Ca3InP3 (Pnma) | r²SCAN | magnetization M: 0.00 μB per atom
orthorhombic As$_{2}$Cs$_{2}$Zr (Ibam) | r2SCAN+rVV10 | density-of-states mass of conduction electrons: 2.3 m_e | N$_{C}$ (300 K): 8.6e+19 cm⁻³ | energy difference between the first and second conduction bands: 0.01 eV | hole effective mass: 0.44 m_e | hole density-of-states effective mass: 0.68 m_e | hole effective density of states (Nv) at 300 K: 1.4e+19 cm⁻³
monoclinic La$_{5}$N$_{6}$Y (C2/m) | r2SCAN + SOC (remark: The undoped crystal's own electrons and holes change the coefficient by 10 μV/K or more up to 10¹⁸ per cm³ at 300 K, up to 10²⁰ at 600 K and up to 10²⁰ at 900 K, and the second set's often at heavier doping and lower temperature too. Those values, of which some even have their sign reversed, hang on the gap, and on giving electrons and holes the same relaxation time. r2SCAN usually makes a gap too narrow. HSE06 gives these bands a gap of 0.74 eV) | σ/τ (no doping, third principal direction, T = 300 K): 0.028 ×10¹⁸ per Ω m s | σ/τ (no doping, third principal direction, T = 600 K): 0.90 ×10¹⁸ per Ω m s | σ/τ (no doping, third principal direction, T = 900 K): 3.8 ×10¹⁸ per Ω m s
Rb2RhCo2S4 (Fmmm) | AM05+U | maximum site-projected spin moment: 1.291 Bohr magnetons
CuAl2-type FeGe$_{2}$, -2.4% uniaxial strain parallel to [001] | GGA-PBEsol | lowest q = 0 optical phonon frequency ν$_{opt}$ (minus sign if imaginary): 151.4 cm^-1
orthorhombic GaSn$_{3}$Sr$_{2}$ (Pmm2) | r²SCAN | interband part of Im ε(ω) at a photon energy of 0.5 eV: 44 | interband part of Im ε(ω) at a photon energy of 0.75 eV: 29 | interband part of Im ε(ω) at a photon energy of 1 eV: 16 | interband part of Im ε(ω) at a photon energy of 1.25 eV: 13 | interband part of Im ε(ω) at a photon energy of 1.5 eV: 13 | interband part of Im ε(ω) at a photon energy of 2 eV: 16
orthorhombic AgAlSe$_{4}$Sn (Imma) | HSE | calculated minimum direct band gap: 0.75 eV | calculated E$_{g}$^SOC: 0.61 eV | calculated E$_{g}$^dir (with SOC): 0.63 eV; vs experiment: AgAlSe4Sn (tetragonal): band gap = 1.85 eV
Ca2InOsO6 (P21/c) | r2SCAN shifted to the HSE06 gap | zero-frequency electronic refractive index: 2.17 | electronic part of the relative permittivity (ε$_{el}$): 4.71 | real refractive index (589 nm): 2.28 | Δn(λ → ∞): 0.051 | birefringence Δn at 589 nm: 0.086 | direct absorption onset at α = 1 μm⁻¹: 2.69 eV
δ-Ni$_{2}$Si | r²SCAN | calculated E$_{gap}$: 0.00 eV; vs experiment: band gap = 0 eV (metallic, no gap)
orthorhombic Mg$_{3}$Pt$_{3}$Sc (Cmmm) | r²SCAN | perceptual lightness L*: 80 | CIE a*: 2 | b* (CIELAB color): 12 | metric chroma C*$_{ab}$: 12
orthorhombic As$_{3}$BaPd$_{5}$ (Cmcm) | r²SCAN | R(450 nm): 47 % | R(550 nm): 53 % | R(633 nm): 57 % | R(650 nm): 56 %
orthorhombic Y2W3O12 (Pbcn), Mg on Y's site | r2SCAN with HSE06 band edges (remark: further charges may be stable) | ZPL (e⁻ capture at q = 0): 4.50 eV | relaxation energy for electron capture in charge state 0: 1.08 eV | average vibrational quantum for electron capture by a centre of charge 0: 76 meV | classical NMP barrier (e⁻ capture, initial charge state 0): 2.71 eV | emission peak energy for radiative electron capture in charge state 0: 3.42 eV | spectral width of the emission at T = 300 K (e⁻ capture, initial q = 0): 0.71 eV
monoclinic Cd$_{2}$SeTe$_{3}$Zn$_{2}$ (C2) | r2SCAN+rVV10 | F$_{vib}$ including zero-point energy at 50 K: 21 meV/atom | F$_{vib}$ including zero-point energy at 100 K: 14 meV/atom | F$_{vib}$ including zero-point energy at 200 K: -14 meV/atom | F$_{vib}$ including zero-point energy at 298 K: -53 meV/atom | F$_{vib}$ including zero-point energy at 600 K: -217 meV/atom | F$_{vib}$ including zero-point energy at 1000 K: -495 meV/atom
Sr2InMoO6 (P21/c) | r2SCAN+U | one-dimensional rms displacement of Sr atoms at 298 K: 0.087 angstrom | one-dimensional rms displacement of In atoms at 298 K: 0.061 angstrom | one-dimensional rms displacement of Mo atoms at 298 K: 0.057 angstrom | one-dimensional rms displacement of O atoms at 298 K: 0.091 angstrom
trigonal CrMgO$_{6}$Pu (P$\bar{3}$1c) | r2SCAN+U | shortest Cr–O bond length: 1.94 angstrom | shortest Mg–O bond length: 2.05 angstrom | shortest Pu–O bond length: 2.05 angstrom
MgCoSi2 (Cmcm), (010) surface, no spin | r²SCAN | surface formation energy: 1.32 J/m2
amorphous In49Ga22Zn22Sn7 oxide | r2SCAN+rVV10 (remark: a learned potential made the glass) | density: 6.336 g/cm3 | Young's modulus (Y): 113.260 GPa | mean cation coordination number: 5.166 | average nearest-neighbor bond length: 2.072 angstrom | E$_{form}$: -1.795 eV/atom
orthorhombic La$_{3}$OSb$_{2}$ (Pnma) | r2SCAN+rVV10 | avg. Bader charge (La): 1.62 e | avg. Bader charge (Sb): -1.75 e | avg. Bader charge (O): -1.38 e
triclinic CoSnF$_{6}$·6H$_{2}$O (P$\bar{1}$) | r2SCAN+U+rVV10 | μ_0M_s: 0.13 T
CaIrO3-type GeMgO$_{3}$, vacancy on the oxygen sublattice (VO), 8f site at (0, 0.37, 0.56) | HSE (remark: further charges may be stable) | ε(+2/0) − E$_{v}$: 3.02 eV | E$_{c}$ − ε(+2/0): 1.71 eV | ε(0/−2) − E$_{v}$: 4.46 eV | E$_{c}$ − ε(0/−2): 0.27 eV
trigonal MgSe$_{5}$Zn$_{4}$ (P3m1) | r2SCAN, an upper bound | polar well depth: 139.1 meV/atom | polarization switching barrier: 193.5 meV/atom
CoSi$_{2}$(111)/ScAl$_{3}$C$_{3}$(0001) | r2SCAN+rVV10 (remark: this method failed a lab check: work of separation) | work of separation W$_{sep}$: 1.74 J/m2
orthorhombic Cs$_{2}$Po$_{3}$Ti (Cmcm) | r2SCAN+rVV10 | shortest Ti–Po bond length: 2.67 angstrom | shortest Cs–Po bond length: 3.85 angstrom
TeS7Cl2 (Pnma) | HSE | calculated E$_{gap}$: 3.00 eV
Hf$_{5}$Al$_{3}$N(10$\bar{1}$0)/CoCr$_{2}$O$_{4}$(110) | r2SCAN+rVV10 (remark: this method failed a lab check: work of separation) | work of separation W$_{sep}$: 3.35 J/m2
trigonal Ca$_{3}$Ge$_{5}$O$_{14}$Zn (P321), conduction-band electrons | HSE06 + SOC | Seebeck coefficient at 600 K and a carrier concentration of 1e+18 cm⁻³: -462 μV/K | Seebeck coefficient at 600 K and a carrier concentration of 1e+19 cm⁻³: -268 μV/K | Seebeck coefficient at 600 K and a carrier concentration of 1e+20 cm⁻³: -103 μV/K
CeRuH6 (R-3m, No. 166) | r2SCAN + SOC | r²SCAN bandgap including SOC: 0.73 eV
monoclinic BrClH$_{2}$O$_{2}$PbSr (Cm), +2% uniaxial strain parallel to [100] | MS0 | V/N: 19.2 Å³ per atom
rhombohedral AlCdSSb (R3m) | r2SCAN+rVV10 (remark: without LO-TO splitting) | highest Γ-point phonon frequency: 413 cm^-1
tetragonal NNb$_{2}$Zr (P4/nmm) | DFT-LDA (remark: doubtful: it includes the strain energy of another functional's geometry) | formation energy: -1.05 eV/atom
tetragonal MoPtTa$_{2}$ (P4/mmm) | r²SCAN | bulk elastic modulus: 253 GPa
zinc-blende CdSe, germanium-on-cadmium substitution (GeCd), substitution level 1/16 | r2SCAN+D3(BJ)-ATM (remark: doubtful: it includes the strain energy of another functional's geometry) | substitution energy: 1.87 eV